First-principles data

We ran r²SCAN on Ca4InAl [C2/c, monoclinic] (remark: metallic, and in good metals electrons carry most of the heat) and found that its bulk over shear modulus is 1.92, its longitudinal sound speed is 4.23 km/s, its transverse sound speed is 2.34 km/s, its mean sound speed is 2.61 km/s, its Debye temperature is 244 K and its minimum lattice thermal conductivity is 0.49 W/(m K).
We ran r²SCAN on CaScAs [I4/mmm, tetragonal] and found that its electrons per atom (filled shells, Sc 3d) is 1.9, its band centre from the Fermi level (filled shells, Sc 3d) is -1.70 eV, its electrons per atom (filled shells, As 4s) is 1.7, its band centre from the Fermi level (filled shells, As 4s) is -11.49 eV, its electrons per atom (filled shells, As 4p) is 4.6 and its band centre from the Fermi level (filled shells, As 4p) is -3.46 eV.